Simulation summary

* Bi2CF2 in P-3m1: r²SCAN cell volume (Z = 1) 84.58 Å³
* Hf3Ge2 in P4/mbm, No. 127: LAK conventional cell volume 192.9 Å³, number of formula units Z 2
* CaMoS4 in I4_1/a, No. 88: PET-MAD-S 1.6 (machine-learned potential) unit-cell volume (24 atoms) 572.7 Å³
* SrCd in Pm-3m: r²SCAN unit cell volume 65.98 Å³, number of formula units Z 1